{"formula": "WFeCoSi", "sg": "No. 216", "case": "same cell size and shape as NbFeCoSi", "xc": "r2SCAN+rVV10", "electronic DOS in a window of about ±0.2 eV centered on the Fermi energy [states/eV per atom]": 0.453, "avg. Fermi velocity vF [10⁵ m/s]": 4.208, "spin polarization near EF [%]": 79.14, "maximum spin magnetic moment on a single atom [Bohr magnetons]": 1.523}
{"formula": "Y₃Co₂Sn₄", "sg": "No. 12", "xc": "r²SCAN", "ρλ figure of merit along the worst transport axis [×10⁻¹⁶ Ω m²]": 41.1}
{"formula": "LaBi₂O₄Br", "sg": "No. 123", "xc": "r²SCAN", "heat of formation [eV/atom]": -2.1}
{"formula": "Sr₄Dy₄AgCu₂AuTe₆Se₆", "sg": "No. 6", "xc": "r2SCAN+rVV10", "elastic modulus [GPa]": 55}
{"formula": "RbC2O2", "sg": "C2/m", "xc": "r²SCAN", "Fröhlich coupling constant α for holes": 11.4, "mean LO phonon frequency ωLO [meV]": 31}
{"formula": "ordered Ba₀.₅Sr₀.₅Au", "sg": "No. 38", "xc": "r²SCAN", "dip position in the reflection spectrum [nm]": 500, "dip reflectance [%]": 29}
{"formula": "Li4In2Al2Se3S5", "sg": "P1", "xc": "HSE06", "computed lowest direct bandgap [eV]": 3.676}
{"formula": "Pb2YNbO6", "sg": "C2/m", "case": "+1.6% biaxial strain in the (001) plane", "xc": "PBEsol", "energy relative to the unstrained structure [meV/atom]": 4.160, "avg. in-plane stress (+ = tension) [GPa]": 3.011}